K15NaNi8O16 [P4/mmm] (temperature: 300) was studied in Boltzmann equation in r²SCAN+U, where its average phonon linewidth-to-frequency ratio at 300 K from the Boltzmann transport equation with r2SCAN+U equals 8.11 %.
Within Boltzmann equation in r²SCAN+U, Co3Mn7O11 [P21] (temperature: 300) is found to have an average phonon linewidth-to-frequency ratio at 300 K from the Boltzmann transport equation with r2SCAN+U of 2.70 % and an off-diagonal share of the phonon thermal conductivity at 300 K in an r2SCAN+U BTE calculation of 25.71 %.